Calculated properties

r²SCAN+rVV10 run on CuPdSbS3 in P212121 finished: formation energy from the elements = -0.41 eV/atom
r2SCAN run on Zr2TiAg2 in Cmmm finished: bare intraband plasma frequency ħω_p = 3.17 eV, minimum unscreened ħω_p over polarizations = 2.98 eV, first (lowest) plasmon energy = 12.49 eV, localized surface plasmon resonance quality factor −ε_1/ε_2 at 633 nm = 0.04, solar absorptance at zero transmittance = 37 %, luminous transmittance of a 10 nm thick film = 16 %
PBEsol run on CrMo2Si2C5 in P3m1 finished: mean density of states in a window of roughly ±0.2 eV centred on E_F = 0.372 states/eV per atom
r²SCAN+rVV10 run on Ca2LaN in P4/nmm finished: width of the energy range where the principal components of Re ε differ in sign = 0.00 eV, average interband dielectric loss factor ε″ over the 800–2500 nm band = 19